W2GaCuO6 (space group R3, no. 146); HSEsol+SOC; cell volume V (hexagonal axes) 307.5 Å³; number of formula units Z 3
Ti4SiCN2 (space group Pmm2, no. 25); r2SCAN; volume of the unit cell (8 atoms) 103.6 Å³
Ga8ZnK3 (space group I-4m2, no. 119); PBEsol; conventional cell volume (24 atoms) 557.0 Å³
CuGeSe3 (space group P21/m, no. 11); r²SCAN+rVV10; cell volume V 236.7 Å³; number of atoms in the cell 10; volume per atom 23.67 Å³